{"compound": "Li3ScTi4Co2Ni3Ge5", "space_group": "P1", "method": "r2SCAN's bands fitted to HSE06's (with spin-orbit coupling)", "signed HSE06+SOC energy gap of the underlying bands (negative = overlap) [eV]": 1.20}